Computed values

Within DFT (r2SCAN), ordered Ba0.75Ca0.25Mg2 in R3m is found to have a reflectivity (450 nm) of 56 %, a reflectivity (550 nm) of 63 %, a reflectivity (633 nm) of 75 % and a reflectivity (650 nm) of 75 %.
the Sc-Ag-Bi compound ScAgBi2 in P4/nmm was studied in r²SCAN+rVV10, where its reflectivity (450 nm) equals 57 %, its reflectivity (550 nm) equals 60 %, its reflectivity (633 nm) equals 59 % and its reflectivity (650 nm) equals 60 %.
Ca2Pd6Te in C2/m was studied in DFT (r2SCAN), where its reflectivity (450 nm) equals 48 %, its reflectivity (550 nm) equals 48 %, its reflectivity (633 nm) equals 49 % and its reflectivity (650 nm) equals 51 %.
Within DFT (r2SCAN), the Pr-Ni-Ga compound PrNiGa2 in Cmmm is found to have a reflectivity (450 nm) of 38 %, a reflectivity (550 nm) of 45 %, a reflectivity (633 nm) of 48 % and a reflectivity (650 nm) of 50 %.
Within DFT (r2SCAN), the Tm-Zn-Al compound TmZnAl in P63/mmc is found to have a reflectivity (450 nm) of 37 %, a reflectivity (550 nm) of 44 %, a reflectivity (633 nm) of 56 % and a reflectivity (650 nm) of 58 %.
Within DFT (r2SCAN), the Sr-Mg-Rh-Zn compound Sr2MgRh3Zn4 in P-4m2 is found to have a reflectivity (450 nm) of 52 %, a reflectivity (550 nm) of 58 %, a reflectivity (633 nm) of 58 % and a reflectivity (650 nm) of 59 %.
As3PSc8Se3 in R-3m was studied in DFT (r2SCAN), where its reflectivity (450 nm) equals 35 %, its reflectivity (550 nm) equals 27 %, its reflectivity (633 nm) equals 23 % and its reflectivity (650 nm) equals 27 %.
Within DFT (r2SCAN), CaRhB4 (calcium rhodium boride) in Cmmm is found to have a reflectivity (450 nm) of 42 %, a reflectivity (550 nm) of 43 %, a reflectivity (633 nm) of 43 % and a reflectivity (650 nm) of 43 %.
Within DFT (r2SCAN), Ca3Rh4P4 (calcium rhodium phosphide) in I-43m is found to have a reflectivity (450 nm) of 38 %, a reflectivity (550 nm) of 45 %, a reflectivity (633 nm) of 48 % and a reflectivity (650 nm) of 48 %.
Tl2InSe3 in C2/c was studied in r²SCAN+rVV10, where its reflectivity (450 nm) equals 34 %, its reflectivity (550 nm) equals 39 %, its reflectivity (633 nm) equals 42 % and its reflectivity (650 nm) equals 42 %.
Within r²SCAN+rVV10, NiMnSe2 (nickel manganese selenide) in P4/mmm is found to have a reflectivity (450 nm) of 33 %, a reflectivity (550 nm) of 43 %, a reflectivity (633 nm) of 45 % and a reflectivity (650 nm) of 44 %.
Within DFT (r2SCAN), La2Rh3PdSi4 in P-4m2 is found to have a reflectivity (450 nm) of 41 %, a reflectivity (550 nm) of 44 %, a reflectivity (633 nm) of 53 % and a reflectivity (650 nm) of 53 %.
germanium monoarsenide (GeAs) in I4mm was studied in DFT (r2SCAN), where its reflectivity (450 nm) equals 64 %, its reflectivity (550 nm) equals 61 %, its reflectivity (633 nm) equals 56 % and its reflectivity (650 nm) equals 57 %.
Within DFT (r2SCAN), ScMgNiRh in F-43m is found to have a reflectivity (450 nm) of 34 %, a reflectivity (550 nm) of 51 %, a reflectivity (633 nm) of 61 % and a reflectivity (650 nm) of 62 %.
Within DFT (r2SCAN), the Ni-Pt-Zn-In compound NiPtZnIn in F-43m is found to have a reflectivity (450 nm) of 47 %, a reflectivity (550 nm) of 52 %, a reflectivity (633 nm) of 43 % and a reflectivity (650 nm) of 44 %.
Within DFT (r2SCAN), the Y-Ni-In-Sn compound Y2Ni4InSn3 in P-4m2 is found to have a reflectivity (450 nm) of 38 %, a reflectivity (550 nm) of 42 %, a reflectivity (633 nm) of 50 % and a reflectivity (650 nm) of 52 %.